DFT results

| formula | symmetry | theory | remark | result |
|---|---|---|---|---|
| BaSrCu4O4 | #119 | PET-OMAD-S (machine-learned potential) | - | volume per atom 15 Å³ per atom |
| ZrIrPtZn | #119 | DFT (r2SCAN) | - | ωp 5.51 eV; rms band velocity at the Fermi level 7.98 ×10⁵ m/s; ρ0λ product 13.1 ×10⁻¹⁶ Ω m²; minimum plasma frequency 3.47 eV; highest plasma frequency ωp in any direction 8.19 eV; resistivity scaling figure of merit ρλ for the best axis 6.01 ×10⁻¹⁶ Ω m² |
| melt-quenched amorphous SiO2-SrO-BaO (molar ratio 58:35:7) | - | r2SCAN+rVV10 | a learned potential made the glass; this method failed its lab check; its conductivities tend to be low | 100 K thermal conductivity by the Allen-Feldman (AF) method 0.347 W/mK; 150 K thermal conductivity by the Allen-Feldman (AF) method 0.433 W/mK; 200 K thermal conductivity by the Allen-Feldman (AF) method 0.489 W/mK; 250 K thermal conductivity by the Allen-Feldman (AF) method 0.529 W/mK; 400 K thermal conductivity by the Allen-Feldman (AF) method 0.603 W/mK; 500 K thermal conductivity by the Allen-Feldman (AF) method 0.630 W/mK |
| Ta4RhAl | #97 | DFT (PBEsol) | - | N(E) within ~0.2 eV of EF 0.922 states/eV per atom; Hill shear modulus 47.73 GPa; VRH-averaged elastic modulus E 133.2 GPa; elastic tensor component C11 270.0 GPa; elastic tensor component C12 193.3 GPa; elastic tensor component C13 171.2 GPa |
| PtPd2NiGe4 | #6 | DFT (PBEsol) | - | volume per atom 15 Å³ per atom |
| Mg4Ga5 | C2/m | DFT (r2SCAN) | - | CIELAB lightness L* 90; CIE a* -1; colour coordinate b* -2; CIELAB chroma C* 2 |
| monoclinic BiVO4(110) covered by tetragonal MnF2(100) | - | r2SCAN+rVV10 with HSE06 band edges | - | VBM of the film relative to the substrate 0.166 eV; CBM of the film relative to the substrate 1.84 eV |
| antiperovskite Sc3PbB | - | r2SCAN+rVV10 | - | density ρ 5.80 g/cc; decomposition energy (negative if stable) -33 meV per atom; cohesive energy (E_coh) 5.04 eV atom⁻¹; density of states at the Fermi energy 0.22 per eV per atom |